DFT results

r2SCAN predicts that NbNi3 on SiGe(001) has a specific interfacial energy of 0.27 J m⁻².

r2SCAN predicts that Tb on AlAs(001) has a specific interfacial energy of -2.03 J m⁻².

r2SCAN gives PdCu on β-Ga2O3(001) a specific interfacial energy of 1.85 J m⁻².

r2SCAN gives a LaPd$_{3}$ contact to 3C-SiC (001) a specific interfacial energy of 1.04 J m⁻².

r2SCAN predicts that a ScZn contact to GaN (000-1) has a specific interfacial energy of -0.05 J m⁻².

r2SCAN predicts that a Pt$_{3}$Zn contact to Si (001) has a specific interfacial energy of -1.38 J m⁻².

r2SCAN predicts that a LaGe contact to InAlAs$_{2}$ (110) has a specific interfacial energy of -0.31 J m⁻².

r2SCAN gives a C$_{49}$-TiSi$_{2}$ contact to Si (111), with interfacial H a specific interfacial energy of 1.35 J m⁻².

r2SCAN predicts that a Pd$_{3}$Sn contact to Si (111) has a specific interfacial energy of 0.00 J m⁻².

r2SCAN predicts that a HfSi$_{2}$ contact to Ge (001) has a specific interfacial energy of 0.78 J m⁻².

r2SCAN predicts that a Be contact to GaSb (110) has a specific interfacial energy of 1.65 J m⁻².

r2SCAN gives a Hf contact to BeTe (001) a specific interfacial energy of 0.30 J m⁻².

r2SCAN gives Pt2Si on O-terminated diamond(111) a specific interfacial energy of -3.79 J m⁻².

r2SCAN gives a VRh$_{3}$ contact to α-Ga$_{2}$O$_{3}$ (11-20) a specific interfacial energy of 1.04 J m⁻².

r2SCAN gives a NiSi contact to AlSb (110) a specific interfacial energy of 0.926 J m⁻².

r2SCAN predicts that a Tm contact to ZnTe (001) has a specific interfacial energy of -1.71 J m⁻².

r2SCAN predicts that PtBi on β-Ga2O3(-201) has a specific interfacial energy of 1.27 J m⁻².

r2SCAN predicts that a MoSi$_{2}$ contact to Si (001), with interfacial Be has a specific interfacial energy of 1.75 J m⁻².

r2SCAN gives a ScSi contact to Si (001), with interfacial Al a specific interfacial energy of 1.01 J m⁻².

r2SCAN gives Sc3RuC4 on ZnSe(110) a specific interfacial energy of -0.96 J m⁻².

r2SCAN predicts that a ZrSi contact to InAs (001) has a specific interfacial energy of 0.57 J m⁻².

r2SCAN predicts that a Be contact to H-terminated diamond (001) has a specific interfacial energy of 1.96 J m⁻².

r2SCAN gives Mo5Si3 on Ge(111) a specific interfacial energy of 1.34 J m⁻².

r2SCAN predicts that a LaGe contact to Si (110) has a specific interfacial energy of 0.41 J m⁻².